Simulation summary

compound, symmetry, system, theory, γ_avg [J/m^2], azimuthally averaged mean surface stress (tensile > 0) [N/m]
cubic HfTaFe4(111), No. 216, "outermost layer 3 Fe, subsurface Ta and, on the other side, outermost layer Hf, subsurface Fe", r²SCAN, 2.72, 1.9